DFT results

thallium tungsten oxide Tl6WO12 (space group #148) by DFT-HSE06 → calculated smallest valence-to-conduction band separation at the same k-point 1.37 eV, calculated E_gap with SO coupling 1.35 eV, calculated spin-orbit-corrected direct band-gap energy 1.35 eV
Bi2 Co1 O7 S1 (space group #57) by DFT-HSE06 → calculated smallest valence-to-conduction band separation at the same k-point 3.92 eV, calculated E_gap with SO coupling 3.51 eV
NaAlF4 (space group Cmcm) by DFT-r2SCAN → calculated smallest valence-to-conduction band separation at the same k-point 7.74 eV
Ho5Re2O12 (space group C2/m) by DFT-r2SCAN (remark: 4f levels left out) → calculated smallest valence-to-conduction band separation at the same k-point 0.09 eV, calculated E_gap with SO coupling 0.06 eV
Ag1 Ca2 Sb1 Se4 (space group #10) by DFT-HSE06 → calculated smallest valence-to-conduction band separation at the same k-point 1.40 eV, calculated E_gap with SO coupling 1.24 eV, calculated spin-orbit-corrected direct band-gap energy 1.26 eV
K2Na2NpO4 (space group C2/m) by DFT-HSE06 → calculated smallest valence-to-conduction band separation at the same k-point 1.92 eV
rubidium yttrium neptunium telluride Rb2YNpTe4 (space group #10) by DFT-HSE06 → calculated smallest valence-to-conduction band separation at the same k-point 1.84 eV
GdCrOS2 (space group C2/m) by DFT-HSE06 → calculated smallest valence-to-conduction band separation at the same k-point 1.95 eV
sodium lithium neptunium bromide NaLi2NpBr6 (space group #146) by DFT-HSE06 → calculated smallest valence-to-conduction band separation at the same k-point 3.83 eV
Ag2 S1 Sn1 Te3 Zn1 (space group #8) by DFT-HSE06 → calculated smallest valence-to-conduction band separation at the same k-point 0.46 eV, calculated E_gap with SO coupling 0.36 eV, calculated spin-orbit-corrected direct band-gap energy 0.36 eV
Lu2MoO6 (space group I-42m) by DFT-r2SCAN → calculated smallest valence-to-conduction band separation at the same k-point 3.92 eV
Mg2C3 (space group Pnnm) by DFT-r2SCAN → calculated smallest valence-to-conduction band separation at the same k-point 2.98 eV